First-principles data

1. alpha-GeTe, point defect Pd_{i}, growth conditions most conducive to defect formation: r2SCAN+rVV10 with HSE06 band edges (remark: further charges may be stable) energy of formation for net charge 0 with the electron chemical potential at the VBM 1.42 eV